First-principles data

Compound & Space group & Theory & Energy above hull [meV/atom] & Cohesive energy [eV/atom] & States at Fermi level [per eV per atom] & Unenhanced Sommerfeld coefficient [mJ/(mol K²)] & Density [g/cm³] & Formation energy with spin-orbit coupling [eV/atom] \\
\hline
Pt$_{8}$Ga$_{3}$Ge & #6 & r2SCAN & 28 & 5.34 & 0.32 & 8.9 & 16.97 & -0.476 \\